Computed values

| Compound | Symmetry | Theory | Result |
|---|---|---|---|
| F5 Mg1 Mo1 | C2/c, no. 15 | r2SCAN+U shifted to the HSE06 gap | long-wavelength limit of the optical refractive index n∞ 1.53; ion-clamped dielectric constant 2.34; refractive index at 589 nm 1.54; optical anisotropy Δn in the long-wavelength limit 0.023; Δn(589 nm) 0.023; Vd 55 |
| C12H14O2 | P-1, no. 2 | r2SCAN+rVV10 shifted to the HSE06 gap | long-wavelength limit of the optical refractive index n∞ 1.85; ion-clamped dielectric constant 3.44; refractive index at 589 nm 1.98; optical anisotropy Δn in the long-wavelength limit 0.687; Δn(589 nm) 0.934; lowest photon energy with direct absorption coefficient α_dir ≥ 1 μm⁻¹ 3.26 eV |
| Am2 Mg1 O6 V1 | C2/m, no. 12 | r2SCAN+U shifted to the HSE06 gap | long-wavelength limit of the optical refractive index n∞ 2.41; ion-clamped dielectric constant 5.82; refractive index at 589 nm 2.74; optical anisotropy Δn in the long-wavelength limit 0.214; Δn(589 nm) 0.384; lowest photon energy with direct absorption coefficient α_dir ≥ 1 μm⁻¹ 2.48 eV |
| Cs2 F6 Na1 Sb1 | R-3m, no. 166 | r2SCAN shifted to the HSE06 gap | long-wavelength limit of the optical refractive index n∞ 1.60; ion-clamped dielectric constant 2.56; refractive index at 589 nm 1.63; optical anisotropy Δn in the long-wavelength limit 0.005; Δn(589 nm) 0.002; Vd 34 |
| Ca2 F8 Ga1 In1 | P2/m, no. 10 | r2SCAN shifted to the HSE06 gap | long-wavelength limit of the optical refractive index n∞ 1.62; ion-clamped dielectric constant 2.61; refractive index at 589 nm 1.66; optical anisotropy Δn in the long-wavelength limit 0.064; Δn(589 nm) 0.101; Vd 18 |
| Cl2 Cu3 O2 | P-1, no. 2 | r2SCAN+rVV10 shifted to the HSE06 gap | long-wavelength limit of the optical refractive index n∞ 2.27; ion-clamped dielectric constant 5.17; refractive index at 589 nm 2.46; optical anisotropy Δn in the long-wavelength limit 0.336; Δn(589 nm) 0.452; Vd 7.3 |
| Ge1 Se2 Sr1 | C2/c, no. 15 | r2SCAN+rVV10 shifted to the HSE06 gap | long-wavelength limit of the optical refractive index n∞ 2.77; ion-clamped dielectric constant 7.66; refractive index at 589 nm 3.27; optical anisotropy Δn in the long-wavelength limit 0.218; Δn(589 nm) 0.219; lowest photon energy with direct absorption coefficient α_dir ≥ 1 μm⁻¹ 2.02 eV |
| Al2 Cl8 Ga1 In1 | P-3m1, no. 164 | r2SCAN+rVV10 shifted to the HSE06 gap | long-wavelength limit of the optical refractive index n∞ 1.69; ion-clamped dielectric constant 2.86; refractive index at 589 nm 1.73; optical anisotropy Δn in the long-wavelength limit 0.055; Δn(589 nm) 0.059; Vd 26 |
| I1 K3 O1 | Pm-3m, no. 221 | r2SCAN+rVV10 shifted to the HSE06 gap | long-wavelength limit of the optical refractive index n∞ 1.73; ion-clamped dielectric constant 2.99; refractive index at 589 nm 1.80; lowest photon energy with direct absorption coefficient α_dir ≥ 1 μm⁻¹ 2.42 eV; calculated E_onset − Eg 0.04 eV; lowest photon energy with direct absorption coefficient α_dir ≥ 10 μm⁻¹ 4.78 eV |
| SrBi4Fe5O15 | P1 | r2SCAN+U shifted to the HSE06 gap | long-wavelength limit of the optical refractive index n∞ 2.54; ion-clamped dielectric constant 6.47; refractive index at 589 nm 2.17; optical anisotropy Δn in the long-wavelength limit 0.329; Δn(589 nm) 0.293; lowest photon energy with direct absorption coefficient α_dir ≥ 1 μm⁻¹ 1.18 eV |
| Ca1 O5 V3 | P2_1/m, no. 11 | r2SCAN+U shifted to the HSE06 gap | long-wavelength limit of the optical refractive index n∞ 2.64; ion-clamped dielectric constant 6.99; optical anisotropy Δn in the long-wavelength limit 0.957; Δn(589 nm) 1.704; lowest photon energy with direct absorption coefficient α_dir ≥ 1 μm⁻¹ 1.37 eV; calculated E_onset − Eg 0.00 eV |
| C12H15N3S2 | Cc | r2SCAN+rVV10 shifted to the HSE06 gap | long-wavelength limit of the optical refractive index n∞ 1.83; ion-clamped dielectric constant 3.33; refractive index at 589 nm 1.89; optical anisotropy Δn in the long-wavelength limit 0.248; Δn(589 nm) 0.314; Vd 14 |
| Na2PbGeCl6 | R3 | r2SCAN+rVV10 shifted to the HSE06 gap | long-wavelength limit of the optical refractive index n∞ 1.90; ion-clamped dielectric constant 3.60; refractive index at 589 nm 1.96; optical anisotropy Δn in the long-wavelength limit 0.006; Δn(589 nm) 0.008; Vd 20 |
| Br6 Cs1 Mo1 Tl1 | P-31c, no. 163 | r2SCAN+U+rVV10 shifted to the HSE06 gap | long-wavelength limit of the optical refractive index n∞ 2.07; ion-clamped dielectric constant 4.27; refractive index at 589 nm 2.06; optical anisotropy Δn in the long-wavelength limit 0.187; Δn(589 nm) 0.221; lowest photon energy with direct absorption coefficient α_dir ≥ 1 μm⁻¹ 1.46 eV |
| Rb2LaYS4 | P2/m | r2SCAN+rVV10 shifted to the HSE06 gap | long-wavelength limit of the optical refractive index n∞ 2.13; ion-clamped dielectric constant 4.54; refractive index at 589 nm 2.23; optical anisotropy Δn in the long-wavelength limit 0.095; Δn(589 nm) 0.119; Vd 15 |
| Li3YSe3 | R-3 | r2SCAN shifted to the HSE06 gap | long-wavelength limit of the optical refractive index n∞ 2.22; ion-clamped dielectric constant 4.95; refractive index at 589 nm 2.34; optical anisotropy Δn in the long-wavelength limit 0.022; Δn(589 nm) 0.030; Vd 14 |